crystal, symmetry, theory, Θ_D (elastic) [K]
ScYAsSb, R3m, PBEsol, 317.6
MgZn₂F₆, "P-31m, #162", vdW-DF-cx, 451.0
Ba2PtSe, R-3m, PBEsol, 178.6
Zr₂RuHg, "P4/mmm, #123", HSE06, 277.4
NaZn₂AlSe₃S, "Cm, #8", PBEsol, 243.4
Pt2Mo-type VNi₂, -, HSE06, 490.2
Mg3ZnIn4As4Se4, R3m, PET-OMat-S (machine-learned potential), 238.8
Zr₂InSn, "P4/mmm, #123", HSE06, 241.0